Formula & Symmetry & Case & Method & Result \\
\hline
Al1 Cu1 Mg1 & #74 & at p = 5 GPa & r²SCAN+D3(BJ)-ATM & DOS within ~0.2 eV of EF 0.196 states/eV per atom \\
Ba2 O6 Re1 Sm1 & #225 & - & r2SCAN & shortest Re–O bond length 1.96 Å; shortest Sm–O bond length 2.28 Å; shortest Ba–O bond length 3.00 Å \\